We ran r²SCAN on PbSb2O6-type calcium metaantimonate and found that its formation energy is -2.14 eV/atom. We ran r²SCAN on orthorhombic La3BN4 (space group Cmc2_1, #36) and found that its formation energy is -1.55 eV/atom.